| Formula | Space group | System | Theory | Calculated band gap Eg [eV] | measured |
|---|---|---|---|---|---|
| RbHg2GaTe4 | I222 | on the lattice of RbHg2InTe4 | vdW-DF-cx | 1.32 | - |
| BaV3O8 | C2/m | +1% biaxial strain in the (001) plane | BEEF-vdW | 0.00 | - |
| Cu2VTe2S2 | #35 | - | HSE06+D3(BJ) | 0.00 | - |
| C9H9F3N4O4 | #2 | - | HSE | 4.34 | - |
| MgLa2GeO6 | #148 | +3% strain along the [11-20] axis, no transverse cell relaxation | HSE | 5.91 | - |
| KSc2Ta7C9 | P4/mmm | - | r²SCAN | 0.00 | - |
| InSiO3 | #162 | cell parameters taken from InGeO3 | HSE | 2.57 | - |
| CuIn0.9Sc0.1O2 | #166 | random solid solution | HSE | 1.87 | - |
| Cd0.938Fe0.062Se | #186 | random solid solution | HSE | 1.70 | - |
| Mo3N2 | R-3c | - | HSE | 0.00 | - |
| Sc6MoO12 | #148 | - | an optimally tuned hybrid with spin-orbit coupling | 4.33 | - |
| CsRbSn2O3 | #166 | external pressure of 1.5 GPa | GGA-PBEsol | 0.80 | - |
| CaGaNpCl6 | P-31c | - | HSE | 3.85 | - |
| RuMo2Se4 | #2 | - | HSE | 0.86 | RuMo2Se4 (Chevrel phase, R-3): band gap = 1.3 eV |
| K2InGaO4 | #82 | - | HSE | 3.83 | - |
| Bi14CrO24 | #1 | - | HSE | 3.22 | - |